DFT results

Task: estimate the r2SCAN+rVV10 result for In5SnSb3Te (C2221).
Answer: unit cell volume 1406 Å³ and number of atoms in the cell 40

Task: estimate the PET-OMat-S+D3(BJ) (machine-learned potential) result for Sb6SeTe8 (#12).
Answer: unit cell volume 937.1 Å³, number of formula units Z 2 and volume per atom 31.24 Å³

Task: estimate the PBE+D3(BJ) result for rock-salt lanthanum monotelluride.
Answer: cell volume (Z = 4) 262.0 Å³

Task: estimate the SevenNet-l3i5 (machine-learned potential) result for ZrGe2SiO8 (#47).
Answer: conventional cell volume (Z = 1) 124.0 Å³ and volume per atom 10.33 Å³

Task: estimate the r2SCAN+rVV10 result for Cs4Cd3Te7 (Cm).
Answer: conventional cell volume (Z = 2) 1162 Å³

Q: What does DFT (r2SCAN) give for ScPd2Ga (#194)?
A: The cell volume V is 135.7 Å³ and the number of formula units Z is 2.

Q: What does hybrid DFT (HSE06) give for AgCoF5 (#15)?
A: The cell volume V is 404.0 Å³ and the number of atoms in the cell is 28.

Q: What does DFT (r2SCAN) give for CaZnPF (#129)?
A: The unit-cell volume is 130.9 Å³ and the number of formula units Z is 2.

Q: What does DFT (r2SCAN) give for NaLi4CuN2 (Immm)?
A: The cell volume is 185.3 Å³ and the number of atoms in the cell is 16.

Task: estimate the hybrid DFT (HSE06) result for TiWSi4 (F222).
Answer: unit cell volume (Z = 4) 326.6 Å³

Q: What does DFT (r2SCAN) give for CaIr2O6 (#162)?
A: The cell volume V (9 atoms) is 115.8 Å³ and the volume per atom is 12.87 Å³.

Q: What does MS0 give for VNi3Si2 (#187)?
A: The unit cell volume (6 atoms) is 68.12 Å³.

Task: estimate the PET-OMat-S (machine-learned potential) result for RuCoPt3Al5 (#38).
Answer: volume of the unit cell (Z = 2) 276.8 Å³

Q: What does rVV10 give for TaZrMoS6 (#156)?
A: The cell volume is 182.6 Å³ and the number of atoms in the cell is 9.

Q: What does PET-OMat-S (machine-learned potential) give for Cu6Zn5Ge (#10)?
A: The cell volume V is 158.0 Å³ and the number of formula units Z is 1.

Task: estimate the SevenNet-l3i5 (machine-learned potential) result for Nb (Im-3m).
Answer: volume of the unit cell 36.62 Å³, number of atoms in the cell 2 and volume per atom 18.31 Å³

Q: What does PET-OMat-S (machine-learned potential) give for ZnInGaSnN4 (#6)?
A: The volume of the unit cell (8 atoms) is 111.5 Å³.

Task: estimate the DFT (r2SCAN) result for CaLa3Pd2Si2 (#1).
Answer: unit cell volume 415.0 Å³, number of formula units Z 2 and volume per atom 25.94 Å³

Q: What does GFN1-xTB (tight binding) give for Ga3Al5PAs7 (#160)?
A: The volume of the conventional unit cell (hexagonal axes) is 1075 Å³ and the number of atoms in the cell is 48.

Q: What does PET-OMAD-S (machine-learned potential) give for NaLi2Ca6N3Se3 (C2/m)?
A: The volume of the unit cell is 557.7 Å³ and the number of atoms in the cell is 30.

Q: What does DFT (r2SCAN) give for ThIr2Si2 (#139)?
A: The cell volume V is 178.1 Å³ and the number of atoms in the cell is 10.

Task: estimate the r2SCAN+rVV10 result for TeSe3O (#1).
Answer: unit cell volume 255.6 Å³ and number of formula units Z 2

Task: estimate the GFN1-xTB (tight binding) result for GaP (R-3m).
Answer: conventional cell volume (hexagonal axes) 282.6 Å³ and number of atoms in the cell 12

Q: What does MACE-MPA-0 (machine-learned potential) give for AuCrO2 (#63)?
A: The unit-cell volume (16 atoms) is 203.9 Å³.

Q: What does DFT (LDA) give for Ga2SbCl (#187)?
A: The unit cell volume (8 atoms) is 207.7 Å³ and the volume per atom is 25.96 Å³.

Q: What does hybrid DFT (HSE06) give for B2 CoGa (Pm-3m)?
A: The cell volume V is 22.86 Å³ and the number of formula units Z is 1.

Q: What does SevenNet-0 (machine-learned potential) give for Na3Li3Sb2 (P3m1)?
A: The volume of the conventional unit cell is 200.4 Å³ and the number of formula units Z is 1.

Q: What does DFT (r2SCAN) give for ZrMnSi2 (#71)?
A: The conventional cell volume is 711.4 Å³, the number of atoms in the cell is 48 and the volume per atom is 14.82 Å³.

Task: estimate the r2SCAN+rVV10 result for RbCuVTe3 (#11).
Answer: unit cell volume 348.1 Å³, number of atoms in the cell 12 and volume per atom 29.01 Å³

Task: estimate the DFT (r2SCAN) result for Sr2MnAs2 (#72).
Answer: volume of the unit cell (20 atoms) 546.0 Å³ and volume per atom 27.30 Å³

Q: What does DFT (PBEsol) give for NaTaO3 (sodium tantalate) (#148)?
A: The cell volume (hexagonal axes) is 386.1 Å³ and the number of formula units Z is 6.

Task: estimate the r2SCAN+rVV10 result for Zr2O2SeS (#129).
Answer: cell volume (Z = 2) 183.7 Å³ and volume per atom 15.31 Å³